[DFT-r2SCAN] SrZnSi (strontium zinc silicide) (P6₃/mmc, hexagonal): total spin moment per formula unit = 0.00 μB
[DFT-r2SCAN] Ag₂Au₉In intermetallic (C2/m, monoclinic): total spin moment per formula unit = 0.00 μB
[DFT-r2SCAN] GaAl₂Ge₃ (gallium aluminum germanide) (P2/m, monoclinic): total spin moment per formula unit = 0.00 μB
[DFT-PBEsol] CoPS3 (C2/m): total spin moment per formula unit = 0.00 μB
[PBEsol+SOC] Cs2VBr4I2 (I4/mmm) (remark: doubtful: the cells may be in different spin or electronic states, so their differences needn't come from the stated change): total spin moment per formula unit = 1.02 μB
[DFT-r2SCAN] NaCuZrS₃ (sodium copper zirconium sulfide) (Pnma, orthorhombic): total spin moment per formula unit = 0.00 μB
[r2SCAN+U] AcFeO₃ (actinium iron oxide) (Imma, orthorhombic): total spin moment per formula unit = 0.00 μB
[r2SCAN+rVV10] SrZn₂N₂ (strontium zinc nitride) (P3̄m1, trigonal): total spin moment per formula unit = 0.00 μB
[r2SCAN+rVV10] NaLiCr₂O₇ (sodium lithium chromium oxide) (Cmcm, orthorhombic): total spin moment per formula unit = 0.00 μB
[r2SCAN+U] Co2Fe3Cr(PO4)6 (R3): total spin moment per formula unit = 6.00 μB
[r2SCAN+rVV10] Sr3Si4As (R-3m): total spin moment per formula unit = 0.00 μB
[DFT-r2SCAN] BaMnRuH₆ (barium manganese ruthenium hydride) (Cc, monoclinic): total spin moment per formula unit = 0.00 μB